{"compound": "Ag2CdSiTeSe3", "space_group": "Cm", "method": "r²SCAN+rVV10", "stiffness matrix element C46 [GPa]": 0.0}